DFT results

r²SCAN run on rhombohedral O2RbTm (#166), calculated at 600 K finished: a-axis lattice thermal conductivity of a single 100 nm grain = 4.1 W/m·K, lattice contribution to the thermal conductivity along b within one grain of size 100 nm = 4.1 W/m·K, intragrain lattice thermal conductivity along c for a grain size of 100 nm = 1.9 W/m·K
r²SCAN run on orthorhombic AlCu2O7Sr2Y (#46), calculated at 300 K finished: a-axis lattice thermal conductivity of a single 100 nm grain = 1.3 W/m·K, lattice contribution to the thermal conductivity along b within one grain of size 100 nm = 2.7 W/m·K, intragrain lattice thermal conductivity along c for a grain size of 100 nm = 3.5 W/m·K
r²SCAN run on PrBi2O4Br (P4/mmm), at 600 K finished: a-axis lattice thermal conductivity of a single 100 nm grain = 3.2 W/m·K, lattice contribution to the thermal conductivity along b within one grain of size 100 nm = 3.2 W/m·K, intragrain lattice thermal conductivity along c for a grain size of 100 nm = 0.52 W/m·K
r2SCAN+U run on monoclinic Ba2Ni3O8 (#12), calculated at 300 K finished: a-axis lattice thermal conductivity of a single 100 nm grain = 4.2 W/m·K, lattice contribution to the thermal conductivity along b within one grain of size 100 nm = 5.9 W/m·K, intragrain lattice thermal conductivity along c for a grain size of 100 nm = 7.2 W/m·K
r²SCAN run on Al2(Se2O5)(SeO3)2 (Pc), at 300 K finished: a-axis lattice thermal conductivity of a single 100 nm grain = 2.4 W/m·K, lattice contribution to the thermal conductivity along b within one grain of size 100 nm = 2.0 W/m·K, intragrain lattice thermal conductivity along c for a grain size of 100 nm = 2.4 W/m·K
r2SCAN+U run on trigonal Ba3MnO6Sb2 (#164), calculated at 300 K (remark: metallic, and in good metals electrons carry most of the heat; the lattice part leaves out scattering by electrons, so may be too high) finished: a-axis lattice thermal conductivity of a single 100 nm grain = 1.9 W/m·K, lattice contribution to the thermal conductivity along b within one grain of size 100 nm = 1.9 W/m·K, intragrain lattice thermal conductivity along c for a grain size of 100 nm = 1.6 W/m·K
r2SCAN+rVV10 run on rhombohedral As4Ga4HgSe (#160), calculated at 300 K finished: a-axis lattice thermal conductivity of a single 100 nm grain = 4.3 W/m·K, lattice contribution to the thermal conductivity along b within one grain of size 100 nm = 4.3 W/m·K, intragrain lattice thermal conductivity along c for a grain size of 100 nm = 0.75 W/m·K
r2SCAN+rVV10 run on trigonal Bi4SnTe7 (#164), calculated at 300 K finished: a-axis lattice thermal conductivity of a single 100 nm grain = 1.3 W/m·K, lattice contribution to the thermal conductivity along b within one grain of size 100 nm = 1.3 W/m·K, intragrain lattice thermal conductivity along c for a grain size of 100 nm = 0.37 W/m·K